Calculations on the (100) facet of Ba₂Au₅Ga intermetallic [No. 107] (9.8 Å slab) with HSE12 yield a work function Φ of 3.68 eV. Calculations on the (131) surface of ThNb2C2 [C2/c] with DFT-r2SCAN yield a work function Φ of 3.10 eV. Calculations on a 2D sheet of titanium sulfide TiS₂ with DFT (LDA) yield a work function Φ of 5.91 eV. Calculations on the (101) facet of Ti₂Cr intermetallic [No. 139] (8.7 Å slab) with DFT-HSE06 yield a work function Φ of 3.52 eV. With DFT-r2SCAN, we obtain for the (100) facet of Zr₈Cu intermetallic [No. 139] (14.2 Å slab) a work function Φ of 3.40 eV. Calculations on the (110) facet of MnPd₂Sn intermetallic [No. 225] (8.9 Å slab) with DFT-PBEsol yield a work function Φ of 4.51 eV. With DFT-r2SCAN, we obtain for the (100) surface of TiFeSb [F-43m] (ending in half a plane of Fe over TiSb) a work function Φ of 3.31 eV. Calculations on the (112) facet of ScNiGa₂ intermetallic [No. 63] (spin-paired calculation) with DFT-r2SCAN yield a work function Φ of 4.28 eV. With DFT-r2SCAN, we obtain for the (103) facet of HfZrAu intermetallic [No. 107] (Hf-terminated, with ZrAu beneath) a work function Φ of 4.02 eV. With HSE03, we obtain for the (100) facet of hafnium titanium molybdenum nitride HfTi₄MoN₆ [No. 12] (13.6 Å slab) a work function Φ of 3.44 eV. With DFT-r2SCAN, we obtain for the (100) facet of CoNi₅ intermetallic [No. 123] (terminated by Ni (out of 3 Ni), with CoNi₂ beneath) a work function Φ of 4.43 eV. With DFT-r2SCAN, we obtain for the (001) facet of barium manganese nitride BaMn₂N₂ [No. 139] a work function Φ of 2.28 eV. With DFT-r2SCAN, we obtain for the (110) facet of MgHf₂In₃ intermetallic [No. 65] (In-terminated, with Hf beneath) a work function Φ of 4.17 eV. Calculations on the (201̄) facet of vanadium tungsten phosphide VWP₄ [No. 8] (P-terminated, with P and V beneath) with DFT-r2SCAN yield a work function Φ of 5.43 eV. Calculations on a 2D sheet of SeTeW [No. 12] (1-layer) with r2SCAN+D3(BJ) yield a work function Φ of 4.69 eV. With DFT-r2SCAN, we obtain for the (111) facet of NbRh₃ intermetallic [No. 221] (6.7 Å slab) a work function Φ of 5.04 eV. With r2SCAN+SOC, we obtain for a neutral S vacancy (next to 1 Mo and 2 Zr) in a sheet of ZrWMoS6 (27-atom cell) a work function Φ of 5.73 eV. Calculations on the (100) facet of Sr₅In₂Bi₆ intermetallic [No. 55] with r2SCAN+rVV10 yield a work function Φ of 3.33 eV. Calculations on the (100) facet of CuGeP₃Si [No. 8] (CuP-terminated, with SiP beneath) with DFT-r2SCAN yield a work function Φ of 5.51 eV. Calculations on the (011) facet of Hf₂TiIr₂In₃ intermetallic [No. 38] (In-terminated, with Ir and Hf beneath) with DFT-r2SCAN yield a work function Φ of 4.56 eV. With DFT-PBEsol, we obtain for the (001) surface of Mg2Ni7 [C2/m] a work function Φ of 4.68 eV. Calculations on the (100) facet of LuAu₃ intermetallic [No. 59] (7.4 Å slab) with BEEF-vdW yield a work function Φ of 4.36 eV. Calculations on the (110) facet of ScIr₂Al intermetallic [No. 225] with DFT-r2SCAN yield a work function Φ of 4.39 eV. Calculations on the (111) facet of ScRh₂Al intermetallic [No. 225] (Rh-terminated, with Al beneath) with DFT-r2SCAN yield a work function Φ of 4.70 eV. With DFT-r2SCAN, we obtain for the (010) facet of CaIrSn₂ intermetallic [No. 63] (Ca-terminated, with 2 Sn beneath) a work function Φ of 3.02 eV. Calculations on the (100) facet of GdBe₁₃ intermetallic [No. 226] (terminated by 2 Be, with 2 Be and 5 Be beneath) with DFT-r2SCAN yield a work function Φ of 4.98 eV. With DFT-r2SCAN, we obtain for the (110) surface of Ti4Ag3 [I4/mmm] (10.2 Å film) a work function Φ of 3.86 eV. With DFT-r2SCAN, we obtain for the (101̄3) facet of scandium copper phosphide ScCu₂P₂ [No. 164] a work function Φ of 5.02 eV. With DFT-r2SCAN, we obtain for the (110) surface of VMnCoSi [F-43m] (4.0 Å film) (remark: doubtful) a work function Φ of 4.53 eV. With DFT-r2SCAN, we obtain for the (100) facet of LaAu₂GaSn intermetallic [No. 129] (LaAu₂GaSn-terminated, with LaAu₂GaSn beneath) a work function Φ of 4.19 eV. With DFT-HSE06, we obtain for a film, in (100) orientation, of NbPt intermetallic (≈9 Å thick, Nb → Ta substitution at the outermost Nb sites) a work function Φ of 4.95 eV. With DFT-r2SCAN, we obtain for the (01-15) surface of MgWC2 [R-3m] a work function Φ of 3.43 eV.